{"formula": "KAgUSe3", "sg": "Cmcm", "xc": "r²SCAN+rVV10", "formation energy relative to the convex hull [meV/atom]": 0.0, "cohesive energy per atom [eV/atom]": 4.30, "density ρ [g/cm3]": 6.33}
{"formula": "MoFeO4F", "sg": "No. 15", "xc": "r²SCAN+U", "formation energy relative to the convex hull [meV/atom]": 3, "density ρ [g/cm3]": 3.87}
{"formula": "HgTl2F4", "sg": "No. 65", "xc": "r2SCAN", "formation energy relative to the convex hull [meV/atom]": 76, "cohesive energy per atom [eV/atom]": 2.89, "density ρ [g/cm3]": 7.04, "formation energy with SOC [eV/atom]": -1.665}
{"formula": "SrRbCsF4", "sg": "No. 107", "xc": "r2SCAN", "formation energy relative to the convex hull [meV/atom]": 47, "cohesive energy per atom [eV/atom]": 4.37, "density ρ [g/cm3]": 3.92}
{"formula": "LiScP2S6", "sg": "P-31c", "xc": "r²SCAN+rVV10", "formation energy relative to the convex hull [meV/atom]": 0.0, "cohesive energy per atom [eV/atom]": 4.16, "density ρ [g/cm3]": 2.45}
{"formula": "CdMg2K3Cl9", "sg": "No. 164", "xc": "r²SCAN+rVV10", "formation energy relative to the convex hull [meV/atom]": 40, "cohesive energy per atom [eV/atom]": 3.40, "density ρ [g/cm3]": 2.63}
{"formula": "BiSb3Te6", "sg": "P21/m", "xc": "r²SCAN+rVV10", "formation energy relative to the convex hull [meV/atom]": 38, "cohesive energy per atom [eV/atom]": 2.72, "density ρ [g/cm3]": 6.41, "formation energy with SOC [eV/atom]": -0.104}
{"formula": "LuRbSe4", "sg": "No. 125", "xc": "r²SCAN+rVV10", "formation energy relative to the convex hull [meV/atom]": 8, "cohesive energy per atom [eV/atom]": 4.01, "density ρ [g/cm3]": 5.93}
{"formula": "Na3Ca2OsO6", "sg": "C2/m", "xc": "r2SCAN", "formation energy relative to the convex hull [meV/atom]": 0.0, "cohesive energy per atom [eV/atom]": 4.87, "density ρ [g/cm3]": 4.78, "formation energy with SOC [eV/atom]": -2.158}
{"formula": "Ga2TeS2", "sg": "Cc", "xc": "r2SCAN", "formation energy relative to the convex hull [meV/atom]": 76, "cohesive energy per atom [eV/atom]": 3.39, "density ρ [g/cm3]": 4.38, "formation energy with SOC [eV/atom]": -0.620}
{"formula": "RbH3Cl4", "sg": "No. 167", "xc": "r2SCAN", "formation energy relative to the convex hull [meV/atom]": 0.0, "cohesive energy per atom [eV/atom]": 2.64, "density ρ [g/cm3]": 2.06}
{"formula": "Ruddlesden–Popper TiLaLiO4", "xc": "r2SCAN", "formation energy relative to the convex hull [meV/atom]": 23, "cohesive energy per atom [eV/atom]": 6.39, "density ρ [g/cm3]": 4.98}